DFT results

1. La3Ni2Cu9 (Immm, No. 71): r²SCAN CIELAB lightness L* 79, CIELAB a* 2, CIELAB b* 3, C* value in CIELAB color space 4
2. Sc6Au5 (Immm): r²SCAN CIELAB lightness L* 68, CIELAB a* 14, CIELAB b* 9, C* value in CIELAB color space 17
3. ScGeSe (P4/nmm, No. 129): r²SCAN CIELAB lightness L* 71, CIELAB a* 10, CIELAB b* 1, C* value in CIELAB color space 10
4. ScNi4Ga (F-43m, No. 216): r²SCAN CIELAB lightness L* 77, CIELAB a* 4, CIELAB b* 1, C* value in CIELAB color space 4